{"formula": "RuIrAgTi intermetallic", "sg": "P3m1", "xc": "r2SCAN", "energy of formation [eV per atom]": 0.1}
{"formula": "Zr3CN2", "sg": "I4/mmm", "xc": "optB88-vdW", "remark": "doubtful: it includes the strain energy of another functional's geometry", "energy of formation [eV per atom]": -1.7}
{"formula": "V3B4", "sg": "Immm", "experiment": "formation enthalpy -486.6 kJ/mol (298 K)", "xc": "PBE", "energy of formation [eV per atom]": -0.8}
{"formula": "potassium cadmium antimonide K4CdSb2", "sg": "R-3m", "xc": "PBEsol", "energy of formation [eV per atom]": -0.4}
{"formula": "lanthanum platinum boride LaPt3B2", "sg": "P6/mmm", "xc": "r2SCAN", "energy of formation [eV per atom]": -0.6}
{"formula": "titanium molybdenum carbide TiMoC", "sg": "I-4m2", "xc": "PBEsol", "energy of formation [eV per atom]": -0.5}
{"formula": "SbB3N4", "sg": "P-43m", "xc": "PET-OMAD-S (machine-learned potential)", "energy of formation [eV per atom]": 0.2}
{"formula": "indium oxychloride", "sg": "Pmmn", "xc": "r²SCAN+rVV10", "energy of formation [eV per atom]": -1.7}
{"formula": "magnesium chromium nitride MgCrN2", "sg": "I-42d", "xc": "r²SCAN+rVV10", "energy of formation [eV per atom]": -0.8}
{"formula": "HgCr2O4", "sg": "Fd-3m", "xc": "r²SCAN+U", "energy of formation [eV per atom]": -1.8}
{"formula": "Heusler ScPd2In", "xc": "PBEsol", "energy of formation [eV per atom]": -0.9}
{"formula": "mercury bromide Hg3Br2", "sg": "C2/m", "xc": "r²SCAN+D4", "energy of formation [eV per atom]": -0.4}